Within r2SCAN meta-GGA, Mo2GeN in P6_3/mmc, no. 194 (remark: the magnetic order is undecided) is found to have a magnetic moment of 0.00 μB per formula unit.
Ce2U2O7 in Fd-3m, no. 227 was studied in r2SCAN+U, where its magnetic moment per formula unit equals 6.00 μB.
NaSn6Ge24WTe32 in R3m was studied in r2SCAN+rVV10 (remark: the magnetic order is undecided), where its net magnetic moment equals 3.00 μB per formula unit.
Gd2Si2Te in R-3m was studied in r2SCAN meta-GGA, where its net magnetic moment per f.u. equals 0.00 μ_B.